Computed values

When Cu2InAlO4 (P-3m1) is calculated with AM05, the cell volume V is 94.41 Å³ and the number of formula units Z is 1.
When CaZnVO4 (Imma) is calculated with SOGGA, the conventional cell volume is 334.0 Å³, the number of formula units Z is 4 and the volume per atom is 11.93 Å³.
We ran MACE-MPA-0 (machine-learned potential) on Cu6Fe2GeS8 (P-4m2) (remark: not the ground state) and found that its volume of the unit cell (17 atoms) is 298.3 Å³.
When Cu2CoSnS4 (I-42m) is calculated with HSEsol, the unit cell volume is 307.0 Å³ and the number of formula units Z is 2.
We ran DFT-r2SCAN on HfTiZnN (P63mc) and found that its volume of the unit cell (8 atoms) is 114.6 Å³.
When MgS5Br4 (P1) is calculated with r²SCAN+rVV10, the unit cell volume is 573.6 Å³, the number of formula units Z is 2 and the volume per atom is 28.68 Å³.
We ran PET-OMat-S (machine-learned potential) on In7AlAs3Sb5 (P3m1) and found that its unit cell volume is 529.9 Å³ and its number of formula units Z is 1.
When Chevrel phase LiMo6Se8 (R-3) is calculated with DFT-r2SCAN, the volume of the unit cell (hexagonal axes) is 941.4 Å³ and the number of formula units Z is 3.